Computed values

At the r2SCAN meta-GGA level, zinc hydroxide (Zn(OH)₂) (space group P3̄m1) shows a density of 4.08 g/cm³, an energy above competing phases of 28 meV/atom and a cohesive energy of 3.62 eV/atom. As measured, it has a density of 4 g/cm³ (CdI2 type (C6), high-pressure form, powder, synthesised above 120 kbar at 400 C). According to DFT (PBEsol), GaAl2PAs2 (space group Cm) (remark: doubtful) has a mean electron effective mass of 0.33 electron masses. According to DFT (PBE), CeRuSi (space group P4/nmm) has a net magnetic moment of 0.0 μB per atom. At the r2SCAN, from the Fermi surface level, VFe2 (space group I4/mmm) shows a mean plasma frequency of 4.59 eV. At the PBEsol+D3 level, cesium silver antimony chloride double perovskite (remark: doubtful: it includes the strain energy of another functional's geometry) shows a formation energy of -1.5 eV per atom. According to r2SCAN meta-GGA, UIr2Ge2 (space group P4/nmm) has a net magnetic moment of 0.0 μB per atom. At the r2SCAN meta-GGA level, α′-Ag₃In shows a density of 9.92 g/cm³, an energy above competing phases of 13 meV/atom, a cohesive energy of 2.79 eV/atom and a states at Fermi level of 0.29 per eV per atom. At the HSE06 hybrid DFT level, Ca₂YH₂F₅ (space group P3m1) shows a calculated band gap of 3.7 eV. At the r2SCAN meta-GGA level, half-Heusler MgNiSb shows a density of 6.19 g/cm³, an energy above competing phases of -50 meV/atom, a cohesive energy of 3.41 eV/atom and a states at Fermi level of 0.48 per eV per atom. According to DFT (PBEsol), lead (Pb) (space group I4₁/amd) (remark: doubtful) has a mean Fermi velocity of 11.72 10⁵ m/s. At the DFT (PBEsol) level, B₂AsSb (space group P4̄m2) (remark: without LO-TO splitting) shows a highest zone-center phonon frequency of 673 cm⁻¹. According to r2SCAN meta-GGA, LiY₂O₂N (space group P3̄m1) has a calculated band gap of 2.6 eV.